Computed values

MACE-MPA-0 (machine-learned potential) predicts that Cu2MgSiS2TeSe in Cm, monoclinic has a shear modulus (Hill average) of 21.03 GPa, a Young's modulus (Hill average) of 56.18 GPa, a highest zone-centre vibration of the computed cell of 416.9 cm⁻¹, an energy of mixing from MgCu2SiS2Se2 and MgCu2SiS2Te2 in the Fmm2 structure of 4.944 meV/atom, a Poisson's ratio (Hill average) of 0.336 and a longitudinal speed of sound in a polycrystal of 4.476 km/s.
PET-MAD-S 1.6 (machine-learned potential) gives K2RbAgCl4 in P2/m, monoclinic a shear modulus (Hill average) of 9.79 GPa, a Young's modulus (Hill average) of 24.98 GPa, a Poisson's ratio (Hill average) of 0.276, a longitudinal speed of sound in a polycrystal of 3.304 km/s, a transverse speed of sound in a polycrystal of 1.837 km/s and an elastic Debye temperature of 196.9 K.